First-principles data

Q: What does MACE-MPA-0 (machine-learned potential) give for Ba₂ZrTiN₄ (P4mm, no. 99)?
A: The volume is 18 Å³ per atom.

Task: estimate the r²SCAN result for TaRhCuGa (F-43m).
Answer: formation energy -0.4 eV per atom

Task: estimate the r²SCAN+rVV10 shifted to the HSE06 gap result for La₂USe₅ (Pnma, no. 62).
Answer: refractive index at long wavelengths 2.84, electronic permittivity 8.09, refractive index at 589 nm 3.13, birefringence at long wavelengths 0.152, birefringence at 589 nm 0.289 and onset of direct absorption at 1 per μm 1.54 eV

Task: estimate the r²SCAN+rVV10 result for ZnGa₂Te₃S (P1, no. 1).
Answer: elastic constant (C11) 62.1 GPa, elastic constant (C12) 29.2 GPa, elastic constant (C13) 31.4 GPa, elastic constant (C22) 60.1 GPa, elastic constant (C23) 31.3 GPa and elastic constant (C33) 61.3 GPa

Task: estimate the HSE06+BSE result for Na₂LiRhCl₆ (R3, no. 146) (+1.6% uniaxial strain along [0001]).
Answer: energy of the lowest bright exciton 2.933 eV

Task: estimate the r²SCAN result for Ti₂CuAl (P4/mmm, no. 123).
Answer: field gradient Vzz (Ti) 1.78 ×10²¹ V/m², field gradient's asymmetry (Ti) 0.09, quadrupole coupling size (Ti) 10.7 MHz, highest NQR line (Ti) 2.28 MHz, field gradient Vzz (Cu) -3.74 ×10²¹ V/m² and field gradient's asymmetry (Cu) 0.10

Q: What does r²SCAN shifted to the HSE06 gap give for CsNaMoO₄·2H₂O (P2₁2₁2₁, no. 19)?
A: The refractive index at 589 nm (along a) is 1.67, the refractive index at 589 nm (along b) is 1.69 and the refractive index at 589 nm (along c) is 1.69.

Task: estimate the r²SCAN+U result for Ba₅Cr₅O₁₄ (C2/m, no. 12) (remark: has imaginary modes; may be too low, without LO-TO splitting).
Answer: highest phonon frequency 821 cm-1